PBE+D3(BJ) gives Ga₈S₃Se₅ (space group Pm, No. 6) a volume of the conventional unit cell (16 atoms) of 375.8 Å³.

SevenNet-l3i5 (machine-learned potential) gives zinc blende indium antimonide a volume of the conventional unit cell of 293.4 Å³ and a number of formula units Z of 4.